{"compound": "ordered Sc0.75In0.25N", "space_group": "R-3m", "method": "PBEsol", "min. optical phonon freq. at Γ (imag. as negative) [cm-1]": 109.4, "κl,avg (300 K) [W/m-K]": 11.67, "κph(300 K) perpendicular to the c axis [W/m-K]": 14.19, "lattice thermal conductivity parallel to c (300 K) [W/m-K]": 6.635, "average κL at 300 K (isotopically pure) [W/m-K]": 11.68}